Simulation summary

[r²SCAN] rubidium ruthenium oxide (RbRuO₃) (space group R3̄m): V/N = 15.3 Å³/atom
[r²SCAN] BaTiAs2 (space group P63/mmc), +3.6% biaxial strain in the (0001) plane (remark: doubtful): density of electronic states g(E) within roughly 0.2 eV on either side of the Fermi level = 0.278 states/eV per atom
[r2SCAN+rVV10] indium gallium arsenide (In₄GaAs₅) (space group R3m): V/N = 27.0 Å³/atom
[r2SCAN+rVV10] Sn(100) in contact with ZrO₂(001) (tetragonal zirconia type) (remark: this method failed a lab check: a work of adhesion's change between two substrates): interfacial cleavage energy = 0.46 J/m2, work of adhesion Wad (at most 2γ_metal) = 0.46 J/m2, angle of contact = 103 degrees
[GGA-PBEsol] Ba2STe (space group P4/mmm): V/N = 37.3 Å³/atom
[r2SCAN + SOC] BaZn(CO3)F2 (space group P63/m): r2SCAN band gap with spin-orbit coupling = 5.78 eV
[r²SCAN] gallium aluminum antimonide (GaAlSb₂) (space group P4̄m2), inner-shell 2p electrons of Ga atoms, reference: gallium, in space group 64: binding energy relative to the valence band maximum = 1116.69 eV, binding energy shift ΔEB = 0.29 eV, core-level shift excluding final-state screening = -0.14 eV, screening contribution to the core-level shift = 0.43 eV
[WC] Sr3PtO4 (space group I4/mmm) (remark: doubtful: it includes the strain energy of another functional's geometry): ΔEf = -2.20 eV atom⁻¹
[HSE] CaGe₂S₃ (space group I4/mmm): V/N = 21.0 Å³/atom
[r2SCAN+rVV10 with HSE06 band edges] orthorhombic BaTiO₃(100)/Mg₃P₂(100) interface: hole barrier from the film into the substrate = -2.84 eV, electron barrier from the substrate into the film = -1.55 eV
[r2SCAN+rVV10 with HSE06 band edges] alpha-GeTe (space group R3m), Pd interstitial, growth conditions giving the lowest defect formation energy (remark: further charges may be stable): energy of formation for net charge 0 with the electron chemical potential at the VBM = 1.42 eV
[PET-MAD-S 1.6 (machine-learned potential)] BaPb₃ intermetallic (space group R3̄m), +2.25% [0001] uniaxial strain, lateral dimensions fixed: E_strain = 2.775 meV per atom, applied uniaxial stress (σ > 0 for tension) = 1.129 GPa
[r2SCAN+rVV10] C₁₁H₁₂O₅N₂ (space group P1): energy above the hull (EAH) = 306 meV per atom, cohesion energy = 4.84 eV atom⁻¹, ρ_calc = 1.53 g/cm^3
[r2SCAN+U] strontium cobalt iridium oxide (Sr₃Co₂IrO₉) (space group C2): mean atoms-in-molecules (AIM) charge on Sr = 1.65 e, mean atoms-in-molecules (AIM) charge on Co = 1.73 e, mean atoms-in-molecules (AIM) charge on Ir = 2.24 e, mean atoms-in-molecules (AIM) charge on O = -1.18 e
[r²SCAN] FeGa₄Al intermetallic (space group I4/mcm): mean interband ε″ (800–2500 nm) = 40
[PET-OMat-S (machine-learned potential)] TiBi₂ intermetallic (space group Pnma): B0 = 65 GPa
[vdW-DF-cx] ilmenite NbLiO₃, substitutional S impurity at the O site, site fraction 1/24 (remark: doubtful: it includes the strain energy of another functional's geometry): substitution energy = 3.50 eV
[r²SCAN] rhodium vanadium sulfide (RhV₄S₈) (space group P1̄): highest spin moment in any atom-centred sphere = 1.41 μB
[r²SCAN] LaSc₂Zr intermetallic (space group Pmmm): electric field gradient (EFG) Vzz at lanthanum nuclei = 10.9 ×10²¹ V/m², EFG asymmetry parameter η at the La site = 0.09, La quadrupolar coupling constant CQ (absolute value) = 54.4 MHz, highest nuclear quadrupole resonance frequency of lanthanum = 11.6 MHz, electric field gradient (EFG) Vzz at scandium nuclei = -1.33 ×10²¹ V/m², EFG asymmetry parameter η at the Sc site = 0.28
[r²SCAN] InSrAsO (space group P6₃mc): one-dimensional rms displacement of Sr atoms at 298 K = 0.103 Å, one-dimensional rms displacement of In atoms at 298 K = 0.100 Å, one-dimensional rms displacement of As atoms at 298 K = 0.100 Å, one-dimensional rms displacement of O atoms at 298 K = 0.105 Å
[r2SCAN+rVV10] C₂₄H₂₀N₆O₂ (space group P1̄): electron mass 3° off the a-axis = 4.2 m0, electron effective mass me* at 11° to [011̄] = 8.0 m0, electron effective mass me* at 21° to [011] = 18 m0
[r2SCAN+rVV10] barium strontium neptunium sulfide (Ba₂SrNpS₆) (space group P2₁/c): mean atoms-in-molecules (AIM) charge on Ba = 1.52 e, mean atoms-in-molecules (AIM) charge on Sr = 1.51 e, mean atoms-in-molecules (AIM) charge on Np = 2.04 e, mean atoms-in-molecules (AIM) charge on S = -1.10 e
[r²SCAN] Si₃C (space group P3̄m1) (remark: without LO-TO splitting): highest-frequency Γ mode without LO–TO splitting = 737 1/cm
[r2SCAN + SOC] YbIn2Se4 (space group Cccm) (remark: The undoped crystal's own electrons and holes change the coefficient by 10 μV/K or more up to 10²¹ per cm³ at 300 K, up to 10²¹ at 600 K and up to 10²¹ at 900 K, and the second set's often at heavier doping and lower temperature too. Those values, of which some even have their sign reversed, hang on the overlap, and on giving electrons and holes the same relaxation time. r2SCAN can close a real gap. HSE06 gives these bands a gap of 0.88 eV; The holes are so heavy that they may hop rather than move in bands, which the calculation assumes): S_undoped(300 K) with DOS scattering = -92 μV/K, S_undoped(600 K) with DOS scattering = -81 μV/K, S_undoped(900 K) with DOS scattering = -66 μV/K